Computed values

Formula; Space group; System; Method; Remark; Result; lab value
hexagonal rhenium diboride; #194; 8 GPa; r²SCAN; -; room-temperature resistivity 5.5 uOhm cm; -
KLiSe; #129; -; GGA-PBEsol; -; "lowest zone-center optical phonon frequency (negative if imaginary) 91.70 1/cm; lattice thermal conductivity at 300 K, averaged over x, y and z 3.729 W/(m K); lattice thermal conductivity perpendicular to the c axis at 300 K 4.490 W/(m K); lattice thermal conductivity κ_L along c at 300 K 2.208 W/(m K); average lattice thermal conductivity of the isotopically pure crystal at 300 K 3.946 W/(m K)"; -
Y2Te3; Fddd; -; r²SCAN+rVV10; -; formation energy -1.69 eV atom⁻¹; -
CrMo₂O₆; #136; -; GGA-PBE; -; min(E_non-FM) − E_FM -15 meV per magnetic atom; -
1200 °C-grown Si with 10^20.36/cm³ Ga doping; -; -; VASP (PBEsol with hybrid band edges); in holes, at the solubility limit; log10 doping limit (cm⁻³) 20.04; -
BaCd₂GeSi; #107; -; GGA-PBEsol; -; "phonon contribution to the resistivity at T = 300 K along the best-conducting axis 33.55 uOhm cm; electrical resistivity anisotropy ratio (max/min) 1.10; resistivity due to phonon scattering at 77 K, calculated with Ziman's formula 6.82 uOhm cm; relative temperature coefficient of the electron-phonon resistivity, d(ln ρ)/dT, at 300 K 0.35 % per K; Drude scattering time τ at 300 K 11.7 fs; unscreened plasma energy ħω_p calculated with the PBEsol functional 3.47 eV"; -
ZnO; F-43m; at 15 GPa; HSE06@PBE; -; computed band gap 2.67 eV; ZnO (zinc blende, F-43m) at ambient pressure: band gap 3.27 eV
Sn₂SSe; #123; constrained to the Cd₂SSe lattice; r²SCAN+rVV10; -; computed band gap 0.00 eV; -
BH2; I41; (101) surface; r²SCAN+rVV10; may be polar; surface energy 0.62 J/m²; -
rutile-type iridium dioxide; -; (100) plane strained biaxially by -2.25%, remaining dimensions unchanged; optB88-vdW; -; "DOS near E_F (about ±0.2 eV) 0.471 states/eV per atom; elastic strain energy 23.58 meV per atom; avg. in-plane stress (+ = tension) -16.50 GPa"; -
RhAsTe; #31; -; r²SCAN+rVV10; -; "mass density 8.30 g/cm^3; energy relative to the most stable decomposition products 33 meV per atom; cohesive energy 4.34 eV atom⁻¹; density of states at the Fermi energy 0.09 per eV per atom"; RhAsTe (pyrite type, Pa-3): density 8.66 g/cm³ (298 K, X-ray density)
Cd₄Hg₂STe₅; #156; neutral vacancy on the Cd sublattice (VCd) (site 4 of 4), 36-atom supercell; GGA-PBEsol; -; computed energy separation between the highest filled and lowest empty states 0.000 eV; -
TlAgSb2Te4; R-3m; -; r²SCAN; -; energy relative to the most stable decomposition products 12 meV per atom; -
LiFe₃O₅; #9; -; GGA-PBE; -; computed band gap 0.89 eV; -
ZnAgSb; #216; -; GGA-PBEsol; -; lowest zone-center optical phonon frequency (negative if imaginary) 92.89 1/cm; -
TiW₄C₅; #166; spin-unpolarized; r²SCAN; -; "mass density 13.68 g/cm^3; cohesive energy 7.78 eV atom⁻¹; density of states at the Fermi energy 0.19 per eV per atom"; -
LiAc2TaO6; R-3; neutral O vacancy; r²SCAN; -; change in net spin moment caused by a single vacancy 0.00 μ_B; -
Sr2SeO; P4/mmm; -; GGA-PBEsol; doubtful: the cell and its end members may not have kept one structure; mixing energy relative to SrO and SrSe in the Fm3̄m structure 355.1 meV per atom; -
ScInN₂; #160; 10 GPa; vdW-DF-cx; -; hole effective mass m_h* harmonically averaged over directions 0.946 mₑ; -
EuPt₂Cd₂; #139; -; r²SCAN; -; B_0 91 GPa; -
Li₂Pt₃; #166; -; r²SCAN; -; room-temperature resistivity 5.2 uOhm cm; -
Li2LaIn; Fm-3m; -; PBEsol, quasi-harmonic to first order; -; "direction-averaged linear CTE at 300 K from PBEsol 20.3 10⁻⁶/K; PBEsol Grüneisen parameter γ at 300 K 1.43; PBEsol thermal pressure coefficient at 300 K 2.49 MPa/K"; -
tetragonal tungsten disilicide; #139; neutral vacancy on the W sublattice (VW), 27-atom supercell, W-rich conditions; GGA-PBE; doubtful: it includes the strain energy of another functional's geometry; defect formation enthalpy ΔH_f 3.08 eV; -
K₂TiS₃; #36; -; GGA-PBE; -; "mass density 2.25 g/cm^3; energy relative to the most stable decomposition products -128 meV per atom; cohesive energy 4.09 eV atom⁻¹"; -